Simulation summary

r2SCAN+U run on GeV₂O₄F₂ (Pnma, no. 62) finished: unit-cell volume = 413.3 Å³, number of atoms in the cell = 36
PET-OMat-S (machine-learned potential) run on Al3BSb4 (Cm) finished: cell volume V = 434.2 Å³, number of formula units Z = 2
SevenNet-0 (machine-learned potential) run on beta-Y2Si2O7 (C2/m) finished: cell volume V (Z = 2) = 295.7 Å³
PET-MAD-S 1.6+D3(BJ) (machine-learned potential) run on Hg₂Zn₂S₂TeSe (Cm, no. 8) finished: unit cell volume = 401.5 Å³, number of formula units Z = 2, volume per atom = 25.09 Å³
PBE run on SbAlPAs (Pmm2, no. 25) finished: unit cell volume = 107.5 Å³, number of formula units Z = 1
r2SCAN+rVV10 run on C₃H₈N₄O₂S (P2₁/c, no. 14) finished: conventional cell volume (Z = 4) = 702.0 Å³
r2SCAN+rVV10 run on GeO₂ (I4₁/amd, no. 141) finished: conventional cell volume (Z = 4) = 123.2 Å³
PET-OMat-S (machine-learned potential) run on AgCuS (P6₃/mmc, no. 194) finished: unit-cell volume (6 atoms) = 100.8 Å³